Simulation summary

compound  space group  theory  result
AlFe6Ge  P4/mmm  DFT (r2SCAN)  density 7.421 g/cm³; mean distance to the nearest neighbour 2.580 Å; lattice constant a 3.649 Å; lattice constant c 7.305 Å; mean distance from the Al site to its 12 nearest neighbours 2.582 Å
SrCdSn2O6  R3  DFT (r2SCAN)  density 6.413 g/cm³; mean distance to the nearest neighbour 2.114 Å; lattice constant a 5.544 Å; lattice constant c 15.56 Å; mean distance from Cd to its 6 nearest neighbours 2.366 Å; mean distance from Sr to its 6 nearest neighbours 2.513 Å
Sn2GeO6  P2_12_12  r2SCAN+rVV10  density 6.83 g/cm³; energy above competing phases 7 meV/atom; cohesive energy 5.05 eV/atom
Hf3Sc6Na2N6  P6_3/mmc  r2SCAN+rVV10  density 5.85 g/cm³; energy above competing phases 79 meV/atom; cohesive energy 6.02 eV/atom; states at Fermi level 0.33 per eV per atom